Simulation summary

[SevenNet-l3i5 (machine-learned potential)] HfO6Sn2Ti (Amm2): unit cell volume = 279.7 Å³, number of atoms in the cell = 20, volume per atom = 13.98 Å³
[DFT-LDA] CdO4SiZn (Imma): unit cell volume (Z = 4) = 297.6 Å³